Calculated properties

Crystal, Space group, System, Method, Remark, Result
monoclinic ScVO2(SeO3)2, #14, "chlorine dopant on an oxygen site, reduced coordinates (0.42, 0.06, 0.13), position 4e", r²SCAN with HSE06 band edges, -, transition level above valence band (+1/0) 1.84 eV; transition level below conduction band (+1/0) 2.12 eV
corundum (Al2O3), -, defect pair of a germanium dopant on an aluminum site and an oxygen self-interstitial, HSE, -, transition level above valence band (+2/+1) 1.01 eV; transition level below conduction band (+2/+1) 7.10 eV; transition level above valence band (+1/-1) 3.73 eV; transition level below conduction band (+1/-1) 4.38 eV; transition level above valence band (-1/-3) 6.02 eV; transition level below conduction band (-1/-3) 2.08 eV
triclinic Ba3(VO)2(PO4)4, #2, "nitrogen dopant on an oxygen site, crystallographic site 2i, (x, y, z) = (0.05, 0.48, 0.13)", r²SCAN with HSE06 band edges, -, transition level above valence band (0/-1) 2.07 eV; transition level below conduction band (0/-1) 1.15 eV
orthorhombic Cd4Te3S, #31, "sulfur-on-cadmium antisite, Wyckoff site 2a, x = 0, y = 0.83, z = 0.46", HSE, -, transition level above valence band (+1/0) 0.30 eV; transition level below conduction band (+1/0) 1.34 eV; transition level above valence band (0/-2) 1.21 eV; transition level below conduction band (0/-2) 0.43 eV
K3NbSe4, Pnma, interstitial H, r²SCAN+rVV10 with HSE06 band edges, -, transition level above valence band (+1/-1) 1.58 eV; transition level below conduction band (+1/-1) 1.08 eV
triclinic AgZn3InS5, #1, "fluorine dopant on a sulfur site, Wyckoff site 1a, x = 0.39, y = 0.02, z = 0.99", r²SCAN with HSE06 band edges, further charges may be stable, transition level above valence band (+1/-1) 1.69 eV; transition level below conduction band (+1/-1) 0.72 eV
monoclinic InGa7N8, #8, magnesium dopant on an indium site, DD-RSH-CAM, -, transition level above valence band (0/-1) 0.12 eV; transition level below conduction band (0/-1) 2.94 eV
triclinic Bi7Ta3O18, #1, hydrogen interstitial, DD-RSH-CAM, -, transition level above valence band (+1/-1) 3.40 eV; transition level below conduction band (+1/-1) 0.81 eV
monoclinic Cu2HgSiTe3S, #8, vacancy on the silicon sublattice, r²SCAN+rVV10 with HSE06 band edges, -, transition level above valence band (+2/0) 0.04 eV; transition level below conduction band (+2/0) 0.75 eV
orthorhombic Cs2UO2(P2O7), #59, hydrogen interstitial, DD-RSH-CAM, -, transition level above valence band (+1/0) 4.44 eV; transition level below conduction band (+1/0) 3.29 eV; transition level above valence band (0/-1) 7.71 eV; transition level below conduction band (0/-1) 0.03 eV
orthorhombic NaAlSiO4, #29, "vacancy on the sodium sublattice, Wyckoff site 4a, x = 0.02, y = 0.05, z = 0", HSE, further charges may be stable, transition level above valence band (0/-1) 0.70 eV; transition level below conduction band (0/-1) 5.82 eV
rhombohedral Sc3GaO6, #148, hydrogen interstitial, r²SCAN with HSE06 band edges, -, transition level above valence band (+1/-1) 4.00 eV; transition level below conduction band (+1/-1) 2.26 eV
low-temperature monoclinic BiPO4, -, "vacancy on the oxygen sublattice, reduced coordinates (0.41, 0.2, 0.12), position 4e", r²SCAN with HSE06 band edges, further charges may be stable, transition level above valence band (+2/0) 3.17 eV; transition level below conduction band (+2/0) 2.16 eV
wurtzite GaN, #186, defect pair of a fluorine dopant on a nitrogen site and a manganese dopant on a gallium site, r²SCAN, -, transition level above valence band (+2/+1) 0.54 eV; transition level above valence band (+1/-1) 2.45 eV
monoclinic ZrO2, P21/c, Sn on Zr's site, DD-RSH-CAM, -, transition level above valence band (0/-2) 5.00 eV; transition level below conduction band (0/-2) 1.28 eV
beta-Ga2O3, -, defect pair of a vacancy on the oxygen sublattice and the hydrogen interstitial, r²SCAN, the atom fills the vacancy, transition level above valence band (+3/+1) 1.29 eV